DFT results

Mg2HgCdSe4 [I-42m] by DFT (r2SCAN) -> unit cell volume (16 atoms) 442.9 Å³, volume per atom 27.68 Å³
Nb$_4$VCr$_2$N$_7$ [C2/m, No. 12] by MACE-MPA-0 (machine-learned potential) -> unit cell volume (Z = 2) 285.3 Å³
Gd2IrTe [P21/m] by r²SCAN+rVV10 -> unit cell volume (8 atoms) 207.4 Å³, volume per atom 25.93 Å³
scandium niobate (ScNbO$_4$) [P$\bar{4}$m2, No. 115] by revPBE -> volume of the conventional unit cell 66.43 Å³, number of formula units Z 1
RuC$_2$ [Pmmn, No. 59] by DFT-PBEsol -> volume of the unit cell (6 atoms) 55.42 Å³, volume per atom 9.237 Å³
GeCO$_4$ [F$\bar{4}$3m, No. 216] by DFT (LDA) -> cell volume V 350.8 Å³, number of formula units Z 4, volume per atom 14.62 Å³
L12 Mn3Ge [Pm-3m] by DFT (r2SCAN) -> volume of the conventional unit cell (Z = 1) 55.24 Å³
LuScAl$_2$O$_6$ [P$\bar{3}$m1, No. 164] by MACE-MPA-0 (machine-learned potential) -> unit cell volume (Z = 1) 109.7 Å³